strontium gallium nitride Sr$_{6}$GaN$_{5}$ in P6$_{3}$/mcm by r2SCAN → maximum polar-mode LO frequency ω$_{LO}$ 637 cm⁻¹
YCuMo2O8 in P1 by HSE06 → calculated E$_{g}$ 1.74 eV
HfSeS in P21/m, at 600 K by r²SCAN+rVV10 → frequency at 50% cumulative lattice thermal conductivity for 100 nm grains 62 cm⁻¹, frequency at 90% cumulative lattice thermal conductivity for 100 nm grains 116 cm⁻¹
intermetallic Mo$_{2}$IrNi in P4/mmm by rMS-RPBEl → electronic density of states near the Fermi level (within about 0.2 eV) 0.686 states/eV per atom, average electron speed at the Fermi level 4.161 10⁵ m/s